Q: What does HSEsol give for C₁₆H₄Br₄N₄ (P1̄) ((100) in-plane biaxial strain of +3.6%)?
A: The electron effective mass m* is 3.31 m0.

Task: estimate the OFR2 result for ordered FrMg₀.₅Zn₀.₅I₃ (P3̄m1).
Answer: electron effective mass m* 0.62 m0

Q: What does DFT-r2SCAN give for Rh2InSi (P4/mmm)?
A: The avg. Im ε_inter for λ from 800 to 2500 nm is 20.

Task: estimate the r2SCAN+rVV10 result for amorphous Ge₉Se₈₃S₈ (remark: a learned potential made the glass).
Answer: density d 4.00 g cm⁻³

Q: What does r2SCAN+D4 give for Si₂CN₄ (Aea2) ((001) in-plane biaxial strain of +1%)?
A: The lowest optical-branch frequency at the BZ center (negative for an imaginary mode) is 114.3 cm-1, the mean high-frequency relative permittivity is 3.354 and the directionally averaged long-wavelength refractive index is 1.831.

Task: estimate the DFT-HSE06 result for AgTe2 (Pa-3).
Answer: computed band gap E_g 0.00 eV

Task: estimate the DFT-PBEsol result for TiMnRuAl (F4̄3m).
Answer: maximum atomic magnetic moment μ_max 1.96 μ_B, saturation magnetisation μ_0M_s 0.42 T, magnitude of the spin polarisation of the Fermi-level density of states 94 % and energy of the lowest non-ferromagnetic order relative to the ferromagnetic state 15 meV per magnetic atom

Task: estimate the r2SCAN+rVV10 result for C₁₄H₂₈N₂O₆ (P1̄).
Answer: number of electrons in occupied 2p states per N atom 3.6 and band center ε_2p − E_VBM of occupied N states -6.64 eV

Q: What does DFT-HSE06 give for the HCdOF(010) surface (Pmn2₁) (11.0 Å thick film)?
A: The computed smallest direct gap is 3.938 eV.

Q: What does r2SCAN+U shifted to the HSE06 gap give for Mn(AsF6)2 (I-42d)?
A: The long-wavelength index of refraction is 1.41, the optical permittivity ε_opt is 1.98, the refractive index at 589 nm is 1.41, the birefringence Δn at long wavelengths is 0.007, the Δn(589 nm) is 0.007 and the Abbe number is 82.

Task: estimate the r2SCAN shifted to the HSE06 gap result for KBaPdF₆ (Cm).
Answer: refractive index at 17° from [001] at a wavelength of 589 nm 1.63, b-axis refractive index at 589 nm 1.71 and refractive index for 589 nm light polarised at an angle of 17° to the a-axis 1.71

Task: estimate the HSE06 with spin-orbit coupling where it matters, over all directions result for ZrGe₂O₆ (P3̄1m).
Answer: electron effective mass m* 1.03 m0

Q: What does r2SCAN and r2SCAN+rVV10 give for InAlS₃ (Cmc2₁)?
A: The n (E ∥ a) is 2.468, the refractive index for light polarized along the b axis is 2.226 and the refractive index n_c (E ∥ c) is 2.633.

Task: estimate the DFT-r2SCAN result for NaFeH₃ (P6₃/mmc) (90-degree spiral spin configuration) (remark: doubtful).
Answer: energy referenced to the calculation started from parallel spins 188.1 meV per Fe atom

Q: What does r2SCAN+rVV10 give for HoHg (110) [Pm3̄m]/NaCl (100) [Fm3̄m] (remark: this method failed a lab check: work of separation)?
A: The work of separation per unit area is 0.432 J/m2.

Task: estimate the r2SCAN+rVV10 result for the Ba₃GdInS₆(055̄4) surface (R3̄c) (S termination above S and S).
Answer: local magnetic moment of the topmost Gd atoms 6.95 μ_B

Q: What does r2SCAN+rVV10 give for Rb₂KCd₇TlIn₃Sb₁₃ (Cm)?
A: The ρ_calc is 5.86 g cm⁻³, the formation energy ΔE_cp relative to the most competing phases is 13 meV/atom and the E_coh is 2.41 eV atom⁻¹.

Task: estimate the DFT-PBEsol result for Ti₂FeAuCo₂Al₂ (P4̄m2).
Answer: volume per atom 13.0 Å3/atom

Q: What does DFT-r2SCAN give for GaGe₂ (Pmma)?
A: The E_f is 0.12 eV atom⁻¹.

Task: estimate the r2SCAN+rVV10 result for RbNaPdSb2 (Cmcm).
Answer: Pd 4d partial density of states at the Fermi level per eV per Pd atom 0.37, Sb 5s partial density of states at the Fermi level per eV per Sb atom 0.016 and Sb 5p partial density of states at the Fermi level per eV per Sb atom 0.28

Task: estimate the DFT-HSE06 result for CdCoF6 (R-3).
Answer: max. abs. magnetic moment per Co atom (within atomic spheres) 0.93 μ_B

Task: estimate the r2SCAN+rVV10 result for NiSe₄ (P2₁/c).
Answer: electric field gradient (EFG) V_zz at nickel nuclei 2.85 ×10²¹ V/m², asymmetry parameter η of the Ni EFG tensor 0.67, magnitude of e²qQ/h at the Ni site 11.2 MHz and maximum nickel nuclear quadrupole resonance (NQR) frequency 5.98 MHz

Q: What does DFT-r2SCAN give for Y2ScN3 (Immm)?
A: The E_f is -1.97 eV atom⁻¹.

Q: What does DFT-r2SCAN give for Sc4Zr (I4/m)?
A: The electron count per formula unit in the interstitial region is 0.04.